{"formula": "Mg3TeSe2", "sg": "Cc", "case": "Sm on Mg's site, site 4a at 0.03 0.24 0.5", "xc": "r2SCAN+rVV10 with HSE06 band edges", "remark": "further charges may be stable", "zero-phonon line energy E_ZPL for capture of a hole by the defect with charge 0 [eV]": 2.66, "Franck–Condon shift for hole capture at charge 0 [eV]": 0.35, "mean phonon energy ħω for hole capture at q = 0 [meV]": 26, "lower bound on the HR factor for hole capture at charge 0": 13.3, "classical hole capture barrier from the configuration coordinate diagram (initial charge 0) [eV]": 3.85, "peak emission energy Eem for hole capture at charge 0 (if radiative) [eV]": 2.31}
{"formula": "copper aluminum tin sulfide (CuAlSnS4)", "sg": "#74", "case": "at 600 kelvin", "xc": "r²SCAN", "lattice thermal conductivity κL [W/m-K]": 3.0, "κL (isotopically pure) [W/m-K]": 3.0, "lattice thermal conductivity κL for 100 nm grains [W/m-K]": 2.0, "phonon thermal diffusivity Dph [mm²/s]": 1.4, "isochoric heat capacity Cv [MJ/(m³ K)]": 2.12, "anharmonic phonon linewidth as a percentage of phonon frequency (weighted by heat capacity)": 5.4}
{"formula": "Na4ThW4O16", "sg": "I41/a", "xc": "r²SCAN", "E_above_hull [meV/atom]": 0.0, "cohesive energy per atom [eV atom⁻¹]": 6.08, "density ρ [g/cm3]": 5.62, "ΔHf (incl. SOC) [eV atom⁻¹]": -2.567}
{"formula": "Al5NAs4", "sg": "#44", "xc": "PBEsol", "remark": "without LO-TO splitting", "highest phonon wavenumber at q = 0 (without LO–TO splitting) [cm^-1]": 645}